DFT results

formula  space group  system  theory  remark  result
Ti4AuSiC2  P-6m2  -  DFT (r2SCAN)  -  unscreened plasma energy of the conduction electrons 2.94 eV; lowest bare plasma energy over all polarisations 2.48 eV; lowest plasmon energy ħω_pl 15.47 eV; solar absorptance αs (opaque) 44 %; visible light transmittance of a 10 nm film 24 %; width of the hyperbolic region 0.00 eV
NaGeO6I  P312  -3% biaxial strain parallel to (0001)  DFT (PBEsol)  -  lowest zone-centre optic mode frequency (negative when imaginary) 153.3 cm^-1
BiP3O9  C222_1  free holes  r2SCAN+SOC  The holes are so heavy that they may hop rather than move in bands, which the calculation assumes  Seebeck coefficient S at room temperature and doping concentration 1e+18 cm⁻³ 814 μV K⁻¹; Seebeck coefficient S at room temperature and doping concentration 1e+19 cm⁻³ 616 μV K⁻¹; Seebeck coefficient S at room temperature and doping concentration 1e+20 cm⁻³ 418 μV K⁻¹; Seebeck coefficient S at room temperature and doping concentration 1e+21 cm⁻³ 217 μV K⁻¹
LaSbO4  P2_1/c  -  DFT (r2SCAN)  -  volume 13.8 A^3/atom
Sr2TiO4 (001) covered by YOF (0001)  -  -  r2SCAN+rVV10  -  work of separation 0.433 J m-2; minimum interfacial distance 2.58 Å; interfacial dipole 0.288 eV
Ti6NiAl  Pm-3  -  DFT (PBEsol)  -  formation energy from the elements -0.22 eV/atom
MgO (100) on Mg2NF (001)  -  -  r2SCAN+rVV10 with HSE06 band edges  -  valence band offset (MgO relative to Mg2NF) -1.46 eV; conduction band offset (MgO relative to Mg2NF) 1.56 eV
NaSrMnH6  F-43m  -  DFT (r2SCAN)  -  formation energy from the elements -0.35 eV/atom
CdZnSe2  Pmc2_1  -  DFT (r2SCAN)  -  lowest zone-centre optic mode frequency (negative when imaginary) 37.21 cm^-1
PtInTeO6  P42nm  -  DFT (r2SCAN)  -  real part of the relative permittivity at 633 nm 4.5; dielectric loss factor ε″ at 633 nm wavelength 2.4
K2Co(SeO4)2·2H2O  P-1  -  hybrid DFT (HSE06)  -  ε∞ 2.52; refractive index n 1.59; n_max − n_min 0.095; below-bandgap Fresnel reflectance 0.051; αe 19.1 Å³ per formula unit
Ca8CuZn2  Cm  -  DFT (r2SCAN)  -  Cu 3d orbital occupancy per atom 9.9; centroid of the occupied Cu 3d PDOS (EF = 0) -2.89 eV; Zn 3d orbital occupancy per atom 10; centroid of the occupied Zn 3d PDOS (EF = 0) -7.27 eV
Sc4Se5  P-1  -  r2SCAN+rVV10  -  energy above the convex hull of competing phases -1 meV per atom
zinc-blende InSb  F-43m  Co on In's site  r2SCAN+rVV10 with HSE06 band edges  further charges may be stable  number of unpaired electrons (q = -1) 3
(100)-oriented TiAu surface  P4/mmm  terminated by a half-occupied layer of Au over Ti  DFT (r2SCAN)  -  out-of-plane displacement of outer gold atoms (positive away from the slab centre) -0.01 Å
Cu4RuAl5  P4/mmm  -  DFT (PBEsol)  -  formation energy from the elements -0.32 eV/atom
K2AgI3  Pnma  -  r2SCAN+rVV10  -  principal component of the electric field gradient at the silver site -0.60 ×10²¹ V/m²; electric field gradient asymmetry η at the silver nucleus 0.87
Ba2OAtF  C2/m  -  r2SCAN+rVV10  -  hole eff. mass (b direction) 2.2 m₀
Cs3NpO4(OH)2·3H2O  C2/c  (11-1) surface, ending in 2 H over O (out of CsO2), H, 2 Cs, CsO (out of CsO2), O, OH, O3H, H, H and H  DFT (r2SCAN)  -  energy of occupied surface states above the valence band maximum 0.10 eV; half the trace of the surface stress tensor (tensile positive) 0.3 N/m
Sc4RhCu2In  R-3m  -  DFT (r2SCAN)  -  compression modulus 98 GPa
MgP4  P2_1/c  P-site Ge (Ge_P), 4e (0.4, 0.61, 0.1), under optimal growth conditions for forming this defect  r2SCAN with HSE06 band edges  -  formation energy for EF in the middle of the band gap 0.69 eV
Ba2MnTaO6  I4/mmm  -  r2SCAN+U  -  principal component of the electric field gradient at the barium site 1.64 ×10²¹ V/m²; electric field gradient asymmetry η at the barium nucleus 0.00; abs(CQ) for Ba 9.38 MHz; maximum barium nuclear quadrupole resonance (NQR) frequency 4.69 MHz; principal component of the electric field gradient at the manganese site -1.87 ×10²¹ V/m²; electric field gradient asymmetry η at the manganese nucleus 0.01
(101)-oriented Ba2PdO3 surface  Immm  terminated by Ba over O, from the bulk band edges  DFT (r2SCAN)  -  surface IP 2.04 eV
Ti4C3  C2/m  -  DFT (r2SCAN)  -  compression modulus 202 GPa